Simulation summary

rocksalt yttrium monosulfide (Fm-3m, No. 225) by PET-OMat-S (machine-learned potential) -> cell volume 168.8 Å³, number of atoms in the cell 8
BSb (F-43m) by PET-OMat-S (machine-learned potential) -> conventional cell volume 146.7 Å³, number of atoms in the cell 8
KAg3TiS4 (P-43m, No. 215) by r²SCAN+rVV10 -> volume of the unit cell 229.0 Å³, number of atoms in the cell 9
Hg2UO4 (P2/m, No. 10) by r²SCAN+rVV10 -> unit cell volume 118.9 Å³, number of formula units Z 1
CaMgMnO4 (Pmc21) by r²SCAN+U -> unit-cell volume (Z = 4) 285.6 Å³, volume per atom 10.20 Å³
BaMg2PtAu (I4mm) by r2SCAN meta-GGA -> cell volume (10 atoms) 239.0 Å³, volume per atom 23.90 Å³
Ir4Zn (I4/m, No. 87) by r2SCAN meta-GGA -> conventional cell volume (10 atoms) 140.5 Å³
Na2ThPbSeS3 (Pm, No. 6) by r2SCAN meta-GGA -> unit cell volume 206.9 Å³, number of atoms in the cell 8, volume per atom 25.87 Å³
LiO (P-6m2) by PET-MAD-S 1.6 (machine-learned potential) -> unit cell volume 32.55 Å³, number of atoms in the cell 4
AlScO3 (R32, No. 155) by PW91 -> volume of the conventional unit cell (hexagonal axes, Z = 6) 310.3 Å³
molybdenite (molybdenum disulfide) (P6_3/mmc, No. 194) by r²SCAN+D4 -> unit cell volume (Z = 2) 109.0 Å³
FeSi-type osmium monosilicide (P2_13, No. 198) by DFT-LDA -> cell volume V (Z = 4) 105.7 Å³